| formula | symmetry | method | branch-point energy E_BP above the valence-band edge [eV] |
|---|---|---|---|
| monoclinic In3GaN4 | Cm | an estimate of the branch point (r²SCAN) | 1.35 |